Computed values

Formula & Space group & Functional & Result \\
\hline
NbNiGa & P6_3/mmc, #194 & r2SCAN & E_hull 75 meV atom⁻¹; cohesive energy Ec 5.00 eV/atom; D(EF) 0.81 per eV per atom; unrenormalized Sommerfeld coefficient γ0 5.76 mJ/(mol K²); density ρ 8.64 g/cm^3 \\
Ca5Rh2Ag2 & Cmce, #64 & r2SCAN & E_hull 60 meV atom⁻¹; cohesive energy Ec 3.29 eV/atom; D(EF) 0.47 per eV per atom; unrenormalized Sommerfeld coefficient γ0 10.08 mJ/(mol K²); density ρ 4.51 g/cm^3 \\
LaYPSe & R3m, #160 & r2SCAN+rVV10 & E_hull 16 meV atom⁻¹; cohesive energy Ec 5.80 eV/atom; D(EF) 0.36 per eV per atom; unrenormalized Sommerfeld coefficient γ0 3.40 mJ/(mol K²); density ρ 5.51 g/cm^3 \\
La2NiB10 & Pbam, #55 & r2SCAN & E_hull 0.0 meV atom⁻¹; cohesive energy Ec 6.35 eV/atom; D(EF) 0.17 per eV per atom; unrenormalized Sommerfeld coefficient γ0 5.3 mJ/(mol K²); density ρ 5.45 g/cm^3 \\
MgAl5 & P1, #1 & r2SCAN & E_hull 62 meV atom⁻¹; cohesive energy Ec 3.22 eV/atom; D(EF) 0.38 per eV per atom; unrenormalized Sommerfeld coefficient γ0 5.40 mJ/(mol K²); density ρ 2.61 g/cm^3 \\
Ba2F5 & Ibam, #72 & r2SCAN & E_hull 19 meV atom⁻¹; cohesive energy Ec 4.78 eV/atom; D(EF) 0.13 per eV per atom; unrenormalized Sommerfeld coefficient γ0 2.17 mJ/(mol K²); density ρ 5.18 g/cm^3 \\
Sc3AgAu2 & P-3m1, #164 & r2SCAN & E_hull 7 meV atom⁻¹; cohesive energy Ec 4.31 eV/atom; D(EF) 0.64 per eV per atom; unrenormalized Sommerfeld coefficient γ0 9.06 mJ/(mol K²); density ρ 9.03 g/cm^3; E_form (SOC) -0.701 eV/atom \\
SrRuPdAs2 & I-4m2, #119 & r2SCAN & E_hull 99 meV atom⁻¹; cohesive energy Ec 4.30 eV/atom; D(EF) 0.69 per eV per atom; unrenormalized Sommerfeld coefficient γ0 8.15 mJ/(mol K²); density ρ 7.27 g/cm^3 \\
EuPt2(SO4)4 & C2/m, #12 & r2SCAN & E_hull 0.0 meV atom⁻¹; cohesive energy Ec 4.50 eV/atom; D(EF) 0.36 per eV per atom; unrenormalized Sommerfeld coefficient γ0 19.6 mJ/(mol K²); density ρ 4.64 g/cm^3; E_form (SOC) -1.427 eV/atom \\
Ti2MnCo5B2 & P4/mbm & r2SCAN & E_hull 32 meV atom⁻¹; cohesive energy Ec 5.32 eV/atom; D(EF) 0.32 per eV per atom; unrenormalized Sommerfeld coefficient γ0 7.6 mJ/(mol K²); density ρ 7.39 g/cm^3 \\
MgMnRh2C & P4/mmm, #123 & r2SCAN & E_hull 80 meV atom⁻¹; cohesive energy Ec 4.98 eV/atom; D(EF) 0.44 per eV per atom; unrenormalized Sommerfeld coefficient γ0 5.15 mJ/(mol K²); density ρ 7.56 g/cm^3 \\
Pt7Zn12 & Pbam, #55 & r2SCAN & E_hull 1 meV atom⁻¹; cohesive energy Ec 3.56 eV/atom; D(EF) 0.23 per eV per atom; unrenormalized Sommerfeld coefficient γ0 10.5 mJ/(mol K²); density ρ 12.85 g/cm^3; E_form (SOC) -0.517 eV/atom \\
PtSn2Bi2Se2 & C2/m, #12 & r2SCAN+rVV10 & E_hull 112 meV atom⁻¹; cohesive energy Ec 3.67 eV/atom; D(EF) 0.42 per eV per atom; unrenormalized Sommerfeld coefficient γ0 6.93 mJ/(mol K²); density ρ 8.85 g/cm^3; E_form (SOC) -0.283 eV/atom \\
BaCo2Ga3Al6 & P6/mmm, #191 & r2SCAN & E_hull 65 meV atom⁻¹; cohesive energy Ec 3.84 eV/atom; D(EF) 0.14 per eV per atom; unrenormalized Sommerfeld coefficient γ0 4.0 mJ/(mol K²); density ρ 4.90 g/cm^3 \\
MgAgAu & Imm2, #44 & r2SCAN & E_hull 72 meV atom⁻¹; cohesive energy Ec 3.00 eV/atom; D(EF) 0.29 per eV per atom; unrenormalized Sommerfeld coefficient γ0 2.07 mJ/(mol K²); density ρ 10.37 g/cm^3; E_form (SOC) -0.338 eV/atom \\
Sr3Sn2N2 & P21/m & r2SCAN+rVV10 & E_hull 30 meV atom⁻¹; cohesive energy Ec 3.95 eV/atom; D(EF) 0.19 per eV per atom; unrenormalized Sommerfeld coefficient γ0 3.22 mJ/(mol K²); density ρ 5.07 g/cm^3; E_form (SOC) -0.762 eV/atom \\
YMgPd4Sn2 & R-3m & r2SCAN & E_hull 32 meV atom⁻¹; cohesive energy Ec 4.35 eV/atom; D(EF) 0.38 per eV per atom; unrenormalized Sommerfeld coefficient γ0 7.12 mJ/(mol K²); density ρ 8.89 g/cm^3; E_form (SOC) -0.751 eV/atom \\
SrAg2In2 & C2/m & r2SCAN & E_hull 47 meV atom⁻¹; cohesive energy Ec 2.79 eV/atom; D(EF) 0.36 per eV per atom; unrenormalized Sommerfeld coefficient γ0 4.25 mJ/(mol K²); density ρ 6.84 g/cm^3 \\
ordered Sc2In0.5Al0.5 & P-6m2, #187 & r2SCAN & E_hull 5 meV atom⁻¹; cohesive energy Ec 4.10 eV/atom; D(EF) 0.80 per eV per atom; unrenormalized Sommerfeld coefficient γ0 5.64 mJ/(mol K²); density ρ 4.01 g/cm^3 \\
LiAgBr3 & Cc, #9 & r2SCAN+rVV10 & E_hull 34 meV atom⁻¹; cohesive energy Ec 2.69 eV/atom; D(EF) 0.37 per eV per atom; unrenormalized Sommerfeld coefficient γ0 4.40 mJ/(mol K²); density ρ 4.78 g/cm^3 \\
Th2IrAs2 & P63/mmc & r2SCAN & E_hull 0.0 meV atom⁻¹; cohesive energy Ec 6.33 eV/atom; D(EF) 0.62 per eV per atom; unrenormalized Sommerfeld coefficient γ0 7.25 mJ/(mol K²); density ρ 11.27 g/cm^3; E_form (SOC) -1.375 eV/atom \\
Y2Cu2Au & P4/mbm, #127 & r2SCAN & E_hull 85 meV atom⁻¹; cohesive energy Ec 4.34 eV/atom; D(EF) 0.78 per eV per atom; unrenormalized Sommerfeld coefficient γ0 9.20 mJ/(mol K²); density ρ 8.41 g/cm^3; E_form (SOC) -0.456 eV/atom \\
HfNb2AlC2 & P6_3/mmc, #194 & r2SCAN & E_hull 0.0 meV atom⁻¹; cohesive energy Ec 7.10 eV/atom; D(EF) 0.25 per eV per atom; unrenormalized Sommerfeld coefficient γ0 3.60 mJ/(mol K²); density ρ 8.28 g/cm^3; E_form (SOC) -0.763 eV/atom \\
MgCr2Pd9 & P4/mmm, #123 & r2SCAN & E_hull 0.0 meV atom⁻¹; cohesive energy Ec 4.06 eV/atom; D(EF) 1.15 per eV per atom; unrenormalized Sommerfeld coefficient γ0 32.4 mJ/(mol K²); density ρ 10.09 g/cm^3 \\